DFT results

* Zn$_2$GeSiN$_4$ (Pc, #7), +1% (100) biaxial strain: mBJ calculated lowest direct bandgap 3.458 eV
* BiSbI$_6$ (P312, #149), sheet, 2 layers thick: HSE06@PBE calculated lowest direct bandgap 2.792 eV